{"formula": "AlPtRhSc", "sg": "F4̄3m, cubic", "xc": "DFT-r2SCAN", "avg. Bader charge (Sc) [e]": 1.63, "avg. Bader charge (Rh) [e]": -1.33, "avg. Bader charge (Pt) [e]": -2.08, "avg. Bader charge (Al) [e]": 1.78}
{"formula": "In₃Li₄O₂₄ScSi₈", "sg": "P2, monoclinic", "xc": "DFT-r2SCAN", "avg. Bader charge (Li) [e]": 0.91, "avg. Bader charge (Sc) [e]": 2.16, "avg. Bader charge (In) [e]": 2.04, "avg. Bader charge (Si) [e]": 3.34, "avg. Bader charge (O) [e]": -1.61}
{"formula": "Sb₅Sn₄Zn", "sg": "R3m, rhombohedral", "xc": "r2SCAN+rVV10", "avg. Bader charge (Zn) [e]": 0.30, "avg. Bader charge (Sn) [e]": 0.33, "avg. Bader charge (Sb) [e]": -0.32}
{"formula": "FeGa2VO6", "sg": "C2/c", "xc": "r2SCAN+U", "avg. Bader charge (Fe) [e]": 1.50, "avg. Bader charge (Ga) [e]": 1.94, "avg. Bader charge (V) [e]": 2.25, "avg. Bader charge (O) [e]": -1.27}